Simulation summary

Task: estimate the r2SCAN result for SnNi4La2Sb3 in P-4m2, tetragonal.
Answer: unit cell volume 201.4 Å³ and number of formula units Z 1

Q: What does r2SCAN give for La3CBi in Cmmm, orthorhombic?
A: The unit cell volume (Z = 4) is 575.6 Å³ and the volume per atom is 28.78 Å³.